Calculated properties

r²SCAN gives Ni₃Si₃Y (I4/mmm, no. 139) an elastic constant C11 of 282 GPa, an elastic constant C12 of 79.8 GPa, an elastic constant C13 of 125 GPa, an elastic constant C33 of 245 GPa, an elastic constant C44 of 102 GPa and an elastic constant C66 of 53.5 GPa.